Simulation summary

CaCoS2O8 (C2/m) | B3LYP | softest optical mode frequency at q = 0 (negative if unstable) 54.75 cm⁻¹
Cs2NiBrCl5 (I4mm) | PBEsol | softest optical mode frequency at q = 0 (negative if unstable) 49.45 cm⁻¹
In2BNP2 (Cm) | HSE06 | softest optical mode frequency at q = 0 (negative if unstable) 81.95 cm⁻¹
Mg2Cd2ZnTe5 (R3m) | r²SCAN | softest optical mode frequency at q = 0 (negative if unstable) 21.67 cm⁻¹ | one-third of the trace of the high-frequency dielectric tensor 6.464 | isotropically averaged refractive index n(λ → ∞) 2.542
InGaAs2 (Cm) | PBEsol | softest optical mode frequency at q = 0 (negative if unstable) 38.54 cm⁻¹
AgAuSn (F-43m) | PBEsol | softest optical mode frequency at q = 0 (negative if unstable) 110.9 cm⁻¹ | λ 1.004 | electron mean free path (EMFP) at 300 K 5.403 nm
BaAg2Si2 (I4/mmm), ε_biax = -2% in the (110) plane | r²SCAN | softest optical mode frequency at q = 0 (negative if unstable) 64.10 cm⁻¹
Hf2SnSe6 (P-3m1), ε_biax = +0.5% in the (0001) plane | r2SCAN+D3(BJ) | softest optical mode frequency at q = 0 (negative if unstable) 17.11 cm⁻¹